First-principles data

Within r²SCAN+rVV10, ZnWO4(010) [P2/c]/SnO2(100) [P42/mnm], fit 2 is found to have a work of separation of 0.890 J/m², a smallest cross-interface atomic separation of 1.94 Å and an interfacial dipole energy of -1.08 eV.
HfSn2SSe5 in P3m1 (-1.5% uniaxial strain along [1-100]) was studied in HSE06+D3, where its average strain perpendicular to the loading direction equals 0.346 %.
Within r²SCAN-L, P substituting for N in Sc3N2 in P-3m1 (1 in 14) is found to have a DOS near E_F (about ±0.4 eV) of 0.400 states/eV per atom.
melt-quenched amorphous Ge0.31Se0.69 was studied in r²SCAN+rVV10 (remark: a learned potential made the glass), where its specific heat capacity in the harmonic approximation at 500 K equals 0.317 J/(g K) and its specific heat capacity in the harmonic approximation at 600 K equals 0.319 J/(g K).
Within r²SCAN, YScIrO6 in P-31c (at 300 K) is found to have a lattice thermal conductivity along the a axis within a single 100 nm grain of 4.7 W/(m K), a phonon thermal conductivity in the b direction inside one 100 nm grain of 4.7 W/(m K) and a c-axis lattice thermal conductivity of a single 100 nm grain of 3.9 W/(m K).
La2S2Se in R-3m was studied in r²SCAN+D3(BJ), where its c13 equals 12.90 GPa, its c33 equals 25.72 GPa, its c44 equals 3.89 GPa and its isotropic Poisson ratio (VRH) equals 0.326.
CaCu5-type Pt5Sr was studied in PBEsol with spin–orbit coupling, where its ρ(300 K) equals 23.0 uOhm cm.
Substitutional fluorine on the chlorine site in octachloronaphthalene in P21/c (site 4e at 0.25 0.57 0.26, in equilibrium with the phases into which the crystal would decompose) was studied in r²SCAN+rVV10 with HSE06 band edges, where its formation energy (E_F = E_g/2) equals 0.40 eV.
Ba2Hf2O7Sr in I4/mmm was studied in HSE06, where its average volume per atom equals 15.5 Å³ per atom.
BaGeS3 in C2/m was studied in HSE06, where its calculated band gap E_g equals 3.20 eV.
Within PBE0, Ga on Hf's site next to Ga on Hf's site in HfZrO4 in Pc (an ordered alloy) (remark: some electrons of Ga_Hf–Ga_Hf(-4) may be the host's own) is found to have a transition level ε(2-/4-) measured from the VBM of 5.66 eV.
Within r²SCAN, Fe2GaTi in I4/mmm is found to have a compression modulus of 127 GPa.
Within LAK, AgInSe2 in P2/m is found to have a calculated band gap E_g of 0.55 eV. Experiment gives AgInSe2 (I-42d) a band gap of 1.18 eV.
LaMnO4Sr in Cmcm was studied in r²SCAN+U, where its C11 equals 230 GPa, its C12 equals 120 GPa, its C13 equals 78.6 GPa, its C22 equals 202 GPa, its C23 equals 126 GPa and its C33 equals 230 GPa.
Within r²SCAN, Ag2La6Pd in Amm2 is found to have a density of states at the Fermi level of 0.92 per eV per atom.
C13H8CuN4O6 in P-1 was studied in r²SCAN+rVV10, where its conduction-band effective mass at 19° to the b direction equals 11 mₑ and its effective mass of electrons at an angle of 2° to the crystallographic c axis equals 34 mₑ.
Ca2Cu5Si3 in Ibam was studied in r²SCAN, where its ⟨q_Bader⟩(Ca) equals 1.40 e, its ⟨q_Bader⟩(Cu) equals -0.38 e and its ⟨q_Bader⟩(Si) equals -0.29 e.
A magnesium vacancy in CdMgSe4Zn2 in I-42m (in the growth that favours it most) was studied in r²SCAN+rVV10 with HSE06 band edges (remark: further charges may be stable), where its formation energy in the +2 charge state with the Fermi level at the valence band maximum equals 1.31 eV, its formation energy in the 0 charge state with the Fermi level at the valence band maximum equals 2.22 eV, its formation energy in the -1 charge state with the Fermi level at the valence band maximum equals 2.70 eV and its formation energy in the -2 charge state with the Fermi level at the valence band maximum equals 3.91 eV.
Within r²SCAN, Sc4Ag3Au in P4/mmm is found to have a bulk resistivity times mean free path along the axis where the product is largest of 11.8 ×10⁻¹⁶ Ω m².
Sr2CrNbO6 in C2/m was studied in r²SCAN+U, where its enthalpy of formation equals -3.14 eV atom⁻¹.
CaO9V4 in P4/n was studied in r²SCAN+U, where its first-neighbor distance r(V–O) equals 1.61 Å and its first-neighbor distance r(Ca–O) equals 2.42 Å.
tetragonal thulium pyrogermanate was studied in r²SCAN (remark: 4f levels left out), where its energy above the hull (EAH) equals 19 meV/atom and its crystal density equals 7.13 g/cm³.
Within r²SCAN, AsCaPt5 in P4/mmm is found to have a Drude plasma frequency of 4.41 eV, a Fermi velocity v_F (rms) of 6.42 ×10⁵ m/s, a ρλ of 17.9 ×10⁻¹⁶ Ω m², a lowest Drude plasma frequency of 3.92 eV, an ω_p,max of 4.63 eV and a resistivity scaling figure of merit ρλ for the best axis of 16.2 ×10⁻¹⁶ Ω m².
A neutral Si vacancy (site 2 of 5) in Ge7Si5 in Pm (24-atom cell, Si-rich) was studied in HSE06 (remark: doubtful: it includes the strain energy of another functional's geometry), where its E_form equals 3.27 eV.